Calculations on Be2YN2Br in P-6m2 with PET-OMat-S (machine-learned potential) yield a volume of the conventional unit cell of 74.90 Å³, a number of formula units Z of 1 and a volume per atom of 12.48 Å³.